Formula & Symmetry & System & Method & Result & experiment \\
\hline
TiAu2 & I4/mmm, no. 139 & - & PBEsol+DMFT & Sommerfeld constant 6.819 mJ/(mol K²) & - \\
Rb2UO4 (rubidium uranate) & I4/mmm, no. 139 & - & r2SCAN & 50 K vibrational entropy 27.3 J/(mol K); 100 K vibrational entropy 77.7 J/(mol K); 200 K vibrational entropy 157.5 J/(mol K); 298 K vibrational entropy 214.2 J/(mol K); 600 K vibrational entropy 326.9 J/(mol K); 1000 K vibrational entropy 413.7 J/(mol K) & - \\
cadmium germanium phosphide chalcopyrite (CdGeP2) & - & - & r2SCAN & softest optical mode frequency at q = 0 (negative if unstable) 64.85 cm^-1; mean linear expansion coefficient α at 300 K 5.454 10⁻⁶/K; Grüneisen coefficient at a temperature of 300 K 0.739; isobaric heat capacity C_p at T = 300 K 89.24 J/(mol K); standard entropy at 298.15 K 119.56 J/(mol K) & linear thermal expansion coefficient = 3.2 10⁻⁶/K (300 K), standard entropy = 135.6 J/(mol K) \\
Ba2Ag3Au & Fmmm & - & r2SCAN & formation energy relative to the convex hull 0.0 meV/atom; cohesive energy 3.12 eV atom⁻¹; total DOS at the Fermi energy 0.34 per eV per atom; unrenormalised electronic heat capacity coefficient 4.80 mJ/(mol K²); density 7.50 g/cc; formation energy per atom including spin-orbit coupling -0.431 eV atom⁻¹ & - \\
Ba6Sb2I3Cl & C2/m, no. 12 & - & r2SCAN+rVV10 & formation energy relative to the convex hull 40 meV/atom; cohesive energy 3.79 eV atom⁻¹; total DOS at the Fermi energy 0.39 per eV per atom; unrenormalised electronic heat capacity coefficient 11.2 mJ/(mol K²); density 4.93 g/cc; formation energy per atom including spin-orbit coupling -1.730 eV atom⁻¹ & - \\
La2MgPd3Si4 & P-4m2 & - & r2SCAN & formation energy relative to the convex hull 37 meV/atom; cohesive energy 4.90 eV atom⁻¹; total DOS at the Fermi energy 0.35 per eV per atom; unrenormalised electronic heat capacity coefficient 8.2 mJ/(mol K²); density 6.42 g/cc & - \\
Hf2W4Al3C3 & C2/c, no. 15 & - & r2SCAN & formation energy relative to the convex hull 85 meV/atom; cohesive energy 6.90 eV atom⁻¹; total DOS at the Fermi energy 0.41 per eV per atom; unrenormalised electronic heat capacity coefficient 11.8 mJ/(mol K²); density 12 g/cc; formation energy per atom including spin-orbit coupling -0.365 eV atom⁻¹ & - \\
La2Cu3Ge5 & Ibam, no. 72 & - & r2SCAN & formation energy relative to the convex hull 64 meV/atom; cohesive energy 4.40 eV atom⁻¹; total DOS at the Fermi energy 0.31 per eV per atom; unrenormalised electronic heat capacity coefficient 7.4 mJ/(mol K²); density 7.36 g/cc & - \\
VGa3 & I4/mmm, no. 139 & - & PBEsol+DMFT & Sommerfeld constant 3.680 mJ/(mol K²) & - \\
Nb3Rh & Pm-3n, no. 223 & - & PBEsol+DMFT & Sommerfeld constant 9.048 mJ/(mol K²) & - \\
Na2Ag3Zn & R-3m, no. 166 & - & r2SCAN & formation energy relative to the convex hull 0.0 meV/atom; cohesive energy 2.12 eV atom⁻¹; total DOS at the Fermi energy 0.27 per eV per atom; unrenormalised electronic heat capacity coefficient 3.78 mJ/(mol K²); density 6.05 g/cc & - \\
Ba2RuO2Se2 & C2/m, no. 12 & - & r2SCAN & Cv (T = 50 K) 54.6 J/(mol K); Cv (T = 100 K) 105.0 J/(mol K); Cv (T = 200 K) 143.5 J/(mol K); Cv (T = 298 K) 157.5 J/(mol K); Cv (T = 600 K) 169.4 J/(mol K); Cv (T = 1000 K) 172.9 J/(mol K) & - \\
Cu5Se3 & P42/mnm, no. 136 & - & PET-MAD, harmonic, at constant volume, on a structure that the potential relaxed and DFT didn't & MLIP harmonic C_V(298 K) 192.0 J/(mol K) & - \\
YCuTeS & P3m1 & element: Cu & a learned potential, harmonic, at constant volume, without any electrons' part, on a structure that the potential relaxed and DFT didn't & MLIP harmonic C_V(298 K) 94.4 J/(mol K) & - \\
YTiNbMo2O12 & Cm, no. 8 & - & r2SCAN+rVV10, harmonic & first phonon band gap edge ratio from r2SCAN (upper/lower, 1 when there is no gap) 1.07; zero-point energy (r2SCAN) 73.1 meV/atom; r2SCAN vibrational entropy at 298 K 326 J/(mol K) & - \\
Mn3SnGe2 & P6/mmm, no. 191 & - & r2SCAN & formation energy relative to the convex hull 82 meV/atom; cohesive energy 3.52 eV atom⁻¹; total DOS at the Fermi energy 0.44 per eV per atom; unrenormalised electronic heat capacity coefficient 6.18 mJ/(mol K²); density 6.94 g/cc; formation energy per atom including spin-orbit coupling -0.072 eV atom⁻¹ & - \\
CuGaS2 (copper gallium sulfide) & Pmn21, no. 31 & - & r2SCAN & Cv (T = 50 K) 26.0 J/(mol K); Cv (T = 100 K) 52.8 J/(mol K); Cv (T = 200 K) 80.4 J/(mol K); Cv (T = 298 K) 90.0 J/(mol K); Cv (T = 600 K) 97.2 J/(mol K); Cv (T = 1000 K) 98.8 J/(mol K) & CuGaS2 (I-42d): heat capacity = 89.2 J/(mol K) (single crystal) \\
BaTa2O6 (barium metatantalate) & Pbam, no. 55 & - & r2SCAN & Cv (T = 50 K) 36.9 J/(mol K); Cv (T = 100 K) 81.9 J/(mol K); Cv (T = 200 K) 142.2 J/(mol K); Cv (T = 298 K) 173.7 J/(mol K); Cv (T = 600 K) 207.9 J/(mol K); Cv (T = 1000 K) 217.8 J/(mol K) & - \\
GdCd2 & P6/mmm & - & r2SCAN & formation energy relative to the convex hull 0.0 meV/atom; cohesive energy 2.42 eV atom⁻¹; total DOS at the Fermi energy 0.61 per eV per atom; unrenormalised electronic heat capacity coefficient 4.35 mJ/(mol K²); density 8.59 g/cc & - \\
IrB2 (iridium diboride) & Pmmn, no. 59 & - & PBEsol & softest optical mode frequency at q = 0 (negative if unstable) 68.90 cm^-1; mean linear expansion coefficient α at 300 K 4.973 10⁻⁶/K; Grüneisen coefficient at a temperature of 300 K 1.394; isobaric heat capacity C_p at T = 300 K 52.83 J/(mol K); standard entropy at 298.15 K 57.48 J/(mol K) & - \\
La2AuGa & P21/m, no. 11 & - & r2SCAN & formation energy relative to the convex hull 59 meV/atom; cohesive energy 4.27 eV atom⁻¹; total DOS at the Fermi energy 0.74 per eV per atom; unrenormalised electronic heat capacity coefficient 6.96 mJ/(mol K²); density 8.03 g/cc; formation energy per atom including spin-orbit coupling -0.754 eV atom⁻¹ & - \\
IrCuO4 & Cmmm, no. 65 & - & PBEsol+DMFT & Sommerfeld constant 4.650 mJ/(mol K²) & - \\
NbV2Te6 & C2/m & - & r2SCAN+rVV10 & formation energy relative to the convex hull 73 meV/atom; cohesive energy 3.99 eV atom⁻¹; total DOS at the Fermi energy 0.31 per eV per atom; unrenormalised electronic heat capacity coefficient 6.66 mJ/(mol K²); density 6.61 g/cc; formation energy per atom including spin-orbit coupling -0.471 eV atom⁻¹ & - \\
bcc sodium (Na) & - & - & r2SCAN & 50 K vibrational entropy 9.5 J/(mol K); 100 K vibrational entropy 22.4 J/(mol K); 200 K vibrational entropy 38.3 J/(mol K); 298 K vibrational entropy 48.0 J/(mol K); 600 K vibrational entropy 65.3 J/(mol K); 1000 K vibrational entropy 78.0 J/(mol K) & standard entropy = 51.2 J/(mol K) (298 K) \\